crystal, space group, theory, result
ordered PbGe2.5Si2.5, P3m1, r²SCAN, cell volume V (12 atoms) 290.9 Å³; volume per atom 24.24 Å³
LaCu2Ni3, P6/mmm, LDA, volume of the conventional unit cell 82.77 Å³; number of formula units Z 1
Sr2BiMgO6, P2_1/c, r²SCAN, conventional cell volume 271.6 Å³; number of formula units Z 2
quaternary Heusler MnCoNiSn, -, r2SCAN+rVV10, unit cell volume (Z = 4) 217.7 Å³; volume per atom 13.61 Å³
ErAuSn, P6_3mc, GGA-PBE, conventional cell volume 141.2 Å³; number of atoms in the cell 6
GaAl3N3Sb, Cm, r²SCAN, unit-cell volume (16 atoms) 252.4 Å³; volume per atom 15.78 Å³
CdHg2Zn2Te5, R3m, GGA-PBEsol, volume of the unit cell (hexagonal axes) 951.7 Å³; number of atoms in the cell 30
Zr4NbGa3, I4/mmm, GGA-PBEsol, cell volume 297.1 Å³; number of formula units Z 2
InBAsP, I212121, MACE-MPA-0 (machine-learned potential), unit cell volume 311.3 Å³; number of atoms in the cell 16
Zn4SeTe2S, P1, SevenNet-l3i5+D3(BJ) (machine-learned potential), cell volume V (8 atoms) 197.4 Å³; volume per atom 24.67 Å³
ordered Ga0.75Al0.25N, P-43m, RPBE, conventional cell volume 96.13 Å³; number of atoms in the cell 8
Ti2Nb2Cr6CoNi, P2/m, r2SCAN+rVV10, unit cell volume (12 atoms) 156.7 Å³; volume per atom 13.06 Å³
AcBiOTe2, P4/nmm, optB86b-vdW, volume of the conventional unit cell 303.6 Å³; number of atoms in the cell 10
Na3TeF, Pm-3m, PET-OMAD-S+D3(BJ) (machine-learned potential), unit cell volume 95.58 Å³; number of formula units Z 1
HeBa4Sc4O10, P4/mmm, r²SCAN, unit cell volume 284.6 Å³; number of formula units Z 1; volume per atom 14.98 Å³
CsBiCdSeS2, Cmcm, r2SCAN+rVV10, unit-cell volume (Z = 4) 733.7 Å³
Sc2AlHg, Fm-3m, PET-OMat-S (machine-learned potential), conventional cell volume (Z = 4) 334.5 Å³
HfZrTi6Ge4, Amm2, MS-PBEl, unit-cell volume 410.0 Å³; number of atoms in the cell 24
double perovskite Cs2AgSbCl6, Fm-3m, GGA-PBE, unit cell volume (Z = 4) 1276 Å³
Ta3GaN, Cmcm, r2SCAN-L, cell volume V 287.7 Å³; number of formula units Z 4
Sc4Mg3Co, P4/mmm, r²SCAN, unit cell volume (Z = 1) 172.2 Å³; volume per atom 21.52 Å³
Hf2HgC, R-3m, r²SCAN, volume of the conventional unit cell (hexagonal axes) 206.4 Å³; number of atoms in the cell 12
K2NbBiO6, Fm-3m, SevenNet-l3i5 (machine-learned potential), cell volume (Z = 4) 570.4 Å³; volume per atom 14.26 Å³
Hf4InPC2, P-6m2, AM05, volume of the conventional unit cell (8 atoms) 127.7 Å³; volume per atom 15.96 Å³
CoNi2, Fm-3m, SevenNet-0 (machine-learned potential), conventional cell volume (Z = 4) 156.0 Å³; volume per atom 13.00 Å³
Ca2CdZnSe4, Pmm2, r²SCAN, conventional cell volume (8 atoms) 242.2 Å³
Sc2Se2Te, Immm, HISS, volume of the conventional unit cell 270.0 Å³; number of atoms in the cell 10
Hf2GaAl3, R-3m, HISS, cell volume V (hexagonal axes) 303.6 Å³; number of formula units Z 3; volume per atom 16.87 Å³
Ag2Ga2S3O, C2, GGA-PBEsol, volume of the unit cell (Z = 2) 299.2 Å³
AlInGa4As6, C222, PBE+D3, unit-cell volume (24 atoms) 580.4 Å³
Li2SO4·H2O, P21, r2SCAN+rVV10, unit cell volume 197.8 Å³; number of formula units Z 2
Cs4HgTeF4, P-1, rev-vdW-DF2, volume of the conventional unit cell 599.0 Å³; number of atoms in the cell 20